DFT results

At the PBEsol level, In5Sn2 (C2/m, #12) shows a unit cell volume of 358.5 Å³, a number of formula units Z of 2 and a volume per atom of 25.61 Å³. At the revPBE+D3 level, K2Mn(SO4)2·2H2O (P-1, #2) (remark: D3 may have made this false) shows a unit cell volume of 458.7 Å³ and a number of formula units Z of 2. According to SevenNet-l3i5 (machine-learned potential), PdInSb (P3m1, #156) (remark: doubtful: it relaxed to a cell whose proportions differ from the given one's by over 8%) has a unit cell volume of 70.56 Å³, a number of formula units Z of 1 and a volume per atom of 23.52 Å³. According to r2SCAN, Na2Li3B5O10 (P21/c) has a unit cell volume of 775.2 Å³ and a number of formula units Z of 4. At the r2SCAN level, Al2SiO5 (Cmc21) shows a unit cell volume of 414.7 Å³ and a number of atoms in the cell of 32. According to r²SCAN+rVV10, Rb2CaEuSb2 (P-4m2, #115) has a unit cell volume of 250.0 Å³ and a number of formula units Z of 1. At the MACE-MPA-0 (machine-learned potential) level, YPbPS (P4/mmm, #123) shows a unit cell volume of 99.26 Å³ and a number of formula units Z of 1. At the r²SCAN+D3(BJ)+SOC level, Ti2TaW3 (P3m1, #156) shows a unit cell volume (6 atoms) of 96.62 Å³ and a volume per atom of 16.10 Å³.